{"compound": "Sr4N2BrI", "space_group": "R-3m, rhombohedral", "method": "DFT-PBEsol", "unit cell volume (hexagonal axes) [Å³]": 597.5, "number of formula units Z": 3}
{"compound": "BaSrZr2O6", "space_group": "P4/mmm, tetragonal", "method": "DFT (LDA)", "cell volume [Å³]": 141.1, "number of formula units Z": 1}